DFT results

tetragonal AgAsCd2I2 (space group #119) (temperature: 600) was studied in PET-MAD, anharmonic (SCPH), on a structure that the potential relaxed and DFT didn't, where its vibrational free energy at 600 K by SCPH in a learned potential equals -263.3 meV per atom, its vibrational entropy at 600 K by SCPH in a learned potential equals 403.8 J/(mol K), its temperature from which it is stable by SCPH in a learned potential equals 0.0 K and its anharmonicity σ, without zero-point motion, at 600 K by SCPH in a learned potential equals 0.47.

γ-F6Na2U was studied in r2SCAN+U, where its vibrational entropy (50 K) equals 21.6 J/(mol K), its vibrational entropy (100 K) equals 73.8 J/(mol K), its vibrational entropy (200 K) equals 173.7 J/(mol K), its vibrational entropy (298 K) equals 249.3 J/(mol K), its vibrational entropy (600 K) equals 396.0 J/(mol K) and its vibrational entropy (1000 K) equals 508.5 J/(mol K).

Ni5Cu2Au2 (space group Immm) was studied in PBEsol+DMFT, where its electronic heat capacity coefficient γ equals 74.043 mJ/(mol K²).

tetragonal Au4Ni3 (space group #139) (uniaxial [100] strain of +1.2%) was studied in PBEsol+DMFT, where its electronic heat capacity coefficient γ equals 34.538 mJ/(mol K²).

rhombohedral Mo2V2W (space group #166) was studied in PBEsol+DMFT, where its electronic heat capacity coefficient γ equals 8.080 mJ/(mol K²).

orthorhombic CuFeNi4 (space group #47) was studied in DFT (r2SCAN), where its energy above hull equals 87 meV/atom, its cohesive energy equals 4.53 eV/atom, its states at Fermi level equals 1.16 per eV per atom, its unenhanced Sommerfeld coefficient equals 16.38 mJ/(mol K²) and its density equals 9.01 g/cm³.

orthorhombic NiSi2 (space group #58) (using the PtSi2 cell parameters) was studied in PBEsol+DMFT, where its electronic heat capacity coefficient γ equals 3.006 mJ/(mol K²).

SrBiMn2O6 (space group I4mm) was studied in r2SCAN+U, where its energy above hull equals 18 meV/atom, its states at Fermi level equals 0.10 per eV per atom, its unenhanced Sommerfeld coefficient equals 2.3 mJ/(mol K²), its density equals 7.13 g/cm³ and its formation energy with spin-orbit coupling equals -2.065 eV/atom.

tetragonal Ni2PdRhSi2 (space group #99) was studied in DFT (r2SCAN), where its energy above hull equals 0.0 meV/atom, its cohesive energy equals 5.39 eV/atom, its states at Fermi level equals 0.32 per eV per atom, its unenhanced Sommerfeld coefficient equals 4.50 mJ/(mol K²) and its density equals 8.64 g/cm³.

Within DFT (r2SCAN), rhombohedral B2Ca3Ni6Pt (space group #166) is found to have an energy above hull of 0.0 meV/atom, a cohesive energy of 4.83 eV/atom, a states at Fermi level of 0.18 per eV per atom, an unenhanced Sommerfeld coefficient of 5.2 mJ/(mol K²), a density of 7.01 g/cm³ and a formation energy with spin-orbit coupling of -0.473 eV/atom.

Within DFT (r2SCAN), Zr4NiRu (space group I422) is found to have an energy above hull of 53 meV/atom, a cohesive energy of 5.96 eV/atom, a states at Fermi level of 1.29 per eV per atom, an unenhanced Sommerfeld coefficient of 18.30 mJ/(mol K²) and a density of 7.52 g/cm³.

Within PBEsol+DMFT, orthorhombic BaO6Ru2Sr (space group #44) (uniaxial strain ∥ [001]: +1.5%, transverse dimensions constant) is found to have an electronic heat capacity coefficient γ of 74.05 mJ/(mol K²).

Within DFT (r2SCAN), SrCaCu2F8 (space group I-4) is found to have an isochoric heat capacity (50 K) of 60 J/(mol K), an isochoric heat capacity (100 K) of 139 J/(mol K), an isochoric heat capacity (200 K) of 227 J/(mol K), an isochoric heat capacity (298 K) of 260 J/(mol K), an isochoric heat capacity (600 K) of 288 J/(mol K) and an isochoric heat capacity (1000 K) of 295 J/(mol K).

Within DFT (r2SCAN), Ca2MnGa3 (space group Cmcm) is found to have an energy above hull of 37 meV/atom, a cohesive energy of 3.10 eV/atom, a states at Fermi level of 0.30 per eV per atom, an unenhanced Sommerfeld coefficient of 4.26 mJ/(mol K²) and a density of 4.73 g/cm³.

Within DFT (r2SCAN), tetragonal Ag2GaInS4 (space group #82) is found to have a lowest optical phonon at the zone centre (negative if imaginary) of 30.90 cm⁻¹, a mean linear thermal expansion coefficient at 300 K of 5.348 10⁻⁶/K, a mean Grüneisen parameter at 300 K of 0.627, a heat capacity at constant pressure at 300 K of 184.00 J/(mol K) and an entropy at 298.15 K of 288.08 J/(mol K).

Nb2WAl3 (space group R-3m) was studied in PBEsol+DMFT, where its electronic heat capacity coefficient γ equals 10.062 mJ/(mol K²).

D019 MoRh3 (space group #194) was studied in DFT (r2SCAN), where its isochoric heat capacity (50 K) equals 18.8 J/(mol K), its isochoric heat capacity (100 K) equals 58.4 J/(mol K), its isochoric heat capacity (200 K) equals 86.4 J/(mol K), its isochoric heat capacity (298 K) equals 93.2 J/(mol K), its isochoric heat capacity (600 K) equals 98.0 J/(mol K) and its isochoric heat capacity (1000 K) equals 99.2 J/(mol K).

Mg5Ga4Bi (space group P4/mmm) was studied in DFT (r2SCAN), where its energy above hull equals 114 meV/atom, its cohesive energy equals 2.31 eV/atom, its states at Fermi level equals 0.37 per eV per atom, its unenhanced Sommerfeld coefficient equals 8.6 mJ/(mol K²), its density equals 4.97 g/cm³ and its formation energy with spin-orbit coupling equals -0.088 eV/atom.

Within PBEsol+DMFT, tetragonal Au2HfTi (space group #99) is found to have an electronic heat capacity coefficient γ of 5.336 mJ/(mol K²).

tetragonal Mn4PtTi5 (space group #123) was studied in DFT (r2SCAN), where its cohesive energy equals 4.53 eV/atom, its states at Fermi level equals 0.48 per eV per atom, its unenhanced Sommerfeld coefficient equals 11.4 mJ/(mol K²), its density equals 7.82 g/cm³ and its formation energy with spin-orbit coupling equals -0.325 eV/atom.

Within DFT (r2SCAN), tetragonal CrHf2Pt9 (space group #123) is found to have an energy above hull of 4 meV/atom, a cohesive energy of 6.49 eV/atom, a states at Fermi level of 0.67 per eV per atom, an unenhanced Sommerfeld coefficient of 19.0 mJ/(mol K²), a density of 19.07 g/cm³ and a formation energy with spin-orbit coupling of -0.851 eV/atom.

Within DFT (r2SCAN), Pt3Sn with Pb on 2 of 5 Sn sites is found to have a volume change on forming from the elements of -11.1 %, a heat of formation of -0.303 eV/atom and an energy above competing phases of 0.013 eV/atom.

rhombohedral AsBaBrYb (space group #160) was studied in r2SCAN+rVV10, where its energy above hull equals 90 meV/atom, its cohesive energy equals 4.03 eV/atom, its states at Fermi level equals 0.71 per eV per atom, its unenhanced Sommerfeld coefficient equals 6.72 mJ/(mol K²), its density equals 6.14 g/cm³ and its formation energy with spin-orbit coupling equals -1.769 eV/atom.

tetragonal AgAu (space group #141) was studied in DFT (r2SCAN), where its energy above hull equals 0.0 meV/atom, its cohesive energy equals 3.22 eV/atom, its states at Fermi level equals 0.25 per eV per atom, its unenhanced Sommerfeld coefficient equals 1.20 mJ/(mol K²), its density equals 14.55 g/cm³ and its formation energy with spin-orbit coupling equals -0.071 eV/atom. In experiments on Ag0.5Au0.5 (alloy, Fm-3m), the formation enthalpy is -0.0412 eV/atom (solid solution).